triclinic F40In8Mg7Mo (No. 2), (01-1) facet by r2SCAN → surface energy 0.4 J/m^2
Ba2PdS3 (Immm), (101) surface, ending in Ba over S by r2SCAN+rVV10 → surface energy 0.8 J/m^2
orthorhombic GeIr2Y2 (No. 71), (001) facet by r2SCAN → surface energy 1.2 J/m^2
Ir3Rh5 (P4/mmm), (110) surface, 5.7 Å film by optB88-vdW (remark: doubtful: it includes the strain energy of another functional's geometry) → surface energy 2.8 J/m^2
monoclinic Si24Ta11W (No. 5), (021) facet by r2SCAN → surface energy 2.2 J/m^2
tetragonal Al4Ni3Pt (No. 139), (100) facet, 4.1 Å film by HISS (remark: doubtful: it includes the strain energy of another functional's geometry) → surface energy 1.8 J/m^2
orthorhombic Si4Y3Zn4 (No. 71), (114) facet by r2SCAN → surface energy 1.1 J/m^2
tetragonal CoInMg (No. 131), (113) facet by r2SCAN (remark: perhaps lowered by a distortion) → surface energy 1.2 J/m^2
tetragonal AlCuGeS4 (No. 82), (100) facet by r2SCAN (remark: may be polar) → surface energy 1.1 J/m^2
Ag16BiGa7B8S32 (I-4), (100) surface by r2SCAN (remark: perhaps lowered by a distortion) → surface energy 0.7 J/m^2
rhombohedral Cu3Pt2 (No. 166), (01-18) facet by r2SCAN → surface energy 1.8 J/m^2
tetragonal AgAlCd2Se4 (No. 121), (110) facet by r2SCAN+rVV10 → surface energy 0.5 J/m^2
CeAu4Si2 (Cmmm), (010) surface, ending in 2 Au over Si by r2SCAN → surface energy 1.0 J/m^2
monoclinic CrF4 (No. 15), (100) facet, F termination above F and CrF by r2SCAN+U+rVV10 → surface energy 0.2 J/m^2
trigonal H2SSeY2 (No. 164), (11-20) facet, 5.6 Å film by r2SCAN+rVV10 → surface energy 1.3 J/m^2
MgTi4Co5 (P4/mmm), (110) surface by r2SCAN → surface energy 2.2 J/m^2
rhombohedral Ag4Au (No. 166), (10-11) facet, 9.9 Å film by vdW-DF-C09 (remark: doubtful: it includes the strain energy of another functional's geometry) → surface energy 1.5 J/m^2
ThOs2P2 (P3221), (01-11) surface by r2SCAN → surface energy 1.9 J/m^2
PtGa3(NO2)4(NO3)16 (C2), (20-1) surface by r2SCAN+rVV10 → surface energy 0.2 J/m^2
monoclinic S6Sb3Y (No. 11), (10-1) facet by r2SCAN → surface energy 0.1 J/m^2
monoclinic AgCu3F6 (No. 12), (20-1) facet, 2 F termination above F, pattern: 2 of 2 that end so by r2SCAN → surface energy 0.3 J/m^2
VO (Pmmn), (111) surface by r2SCAN+U → surface energy 1.9 J/m^2
tetragonal HN5Ti4 (No. 79), (001) facet by r2SCAN → surface energy 1.4 J/m^2
Sc3CuGa2 (P-3m1), (11-21) surface by r2SCAN → surface energy 1.5 J/m^2